Calculated properties

When TiSi2P2SeS (space group Pnma) is calculated with r²SCAN, the cell volume (Z = 4) is 583.2 Å³.
We ran MACE-MPA-0 (machine-learned potential) on ordered Ga0.25Al0.75S (space group I-42m) and found that its unit cell volume (16 atoms) is 348.7 Å³ and its volume per atom is 21.79 Å³.
We ran GGA-PBEsol on GeSn5N8 (space group Pm) and found that its conventional cell volume is 218.6 Å³ and its number of formula units Z is 1.
We ran r2SCAN+U on Ni2Fe3Sn(PO4)6 (space group R3) and found that its unit-cell volume (hexagonal axes) is 1308 Å³ and its number of atoms in the cell is 108.